Computed values

tetragonal EuCuSeF in P4/nmm was studied in r2SCAN+rVV10, where its theoretical density equals 7.50 g cm⁻³ and its cohesive energy Ec equals 4.76 eV per atom. SrAu4Tl in F-43m was studied in r2SCAN, where its theoretical density equals 13.63 g cm⁻³, its E_compound − E_competing phases equals 41 meV per atom and its DOS at EF equals 0.71 per eV per atom. hexagonal La2PI in P63/mmc was studied in r2SCAN+rVV10, where its theoretical density equals 5.86 g cm⁻³, its cohesive energy Ec equals 5.07 eV per atom and its DOS at EF equals 0.358 per eV per atom. Within r2SCAN, monoclinic CsPdSn in P21/m is found to have a theoretical density of 5.76 g cm⁻³, a cohesive energy Ec of 3.11 eV per atom and a DOS at EF of 0.21 per eV per atom.